First-principles data

formula  space group  method  r²SCAN energy gap without spin-orbit interaction [eV]
Sr$_3$Ce$_2$ZrAs$_6$  C2/m  r2SCAN meta-GGA  0.59
C$_{12}$H$_4$F$_4$I$_2$N$_2$  P-1  r2SCAN meta-GGA  2.38
KNaPdTe$_2$  Cmc2$_1$  r2SCAN meta-GGA  0.92
TlLaIn$_2$Cl$_6$  R3  r2SCAN meta-GGA  3.25
rhombohedral BaCN$_2$  -  r2SCAN meta-GGA  2.58
Cs$_2$SO$_3$  P-3m1  r2SCAN meta-GGA  4.70
BaCe$_2$ZnP$_4$  Cmcm  r2SCAN meta-GGA  0.67
CdAlNpO$_6$  P-31c  r2SCAN meta-GGA  0.99
TlSrSbI6  P312  r2SCAN meta-GGA  2.10
Na$_3$Ca$_2$NbO$_6$  Fddd  r2SCAN meta-GGA  4.23
KLiMgO$_2$  C2/m  r2SCAN meta-GGA  4.22
TlMgSbS3  P21/m  r2SCAN meta-GGA  1.67